DFT results

With r²SCAN+rVV10, we obtain for C14H16CuN6S2 (space group Cmc21) a magnetisation μ0M of 0.028 T.
With r2SCAN, we obtain for Rh2SbO6 (space group P42/mnm) a magnetisation μ0M of 0.12 T and a DOS spin polarization at EF of -70 %.